Q: What does PET-OMat-S (machine-learned potential) give for MoCrC₂ [P6₃/mmc, #194]?
A: The volume of the unit cell is 75.06 Å³, the number of atoms in the cell is 8 and the volume per atom is 9.383 Å³.

Q: What does PBE give for GaAlSb2 [R3m]?
A: The unit-cell volume (hexagonal axes, 12 atoms) is 361.8 Å³.

Task: estimate the PBEsol result for PbCdSTe [Cm].
Answer: conventional cell volume (Z = 4) 419.0 Å³ and volume per atom 26.19 Å³

Q: What does PET-MAD-S 1.6 (machine-learned potential) give for PtSe [P6₃/mmc, #194]?
A: The unit cell volume is 75.26 Å³ and the number of atoms in the cell is 4.

Task: estimate the r2SCAN result for gamma-CuBr [F4̄3m, #216].
Answer: volume of the conventional unit cell 181.1 Å³ and number of formula units Z 4

Q: What does r2SCAN give for Sr₆Mg₇ [R3̄m, #166]?
A: The unit-cell volume (hexagonal axes) is 1399 Å³ and the number of formula units Z is 3.

Task: estimate the HSE06+D3 result for ZrCl₃ [P6₃/mcm, #193].
Answer: unit cell volume 204.2 Å³ and number of atoms in the cell 8

Task: estimate the PBEsol+D3(BJ) result for wurtzite BP.
Answer: unit cell volume (4 atoms) 45.22 Å³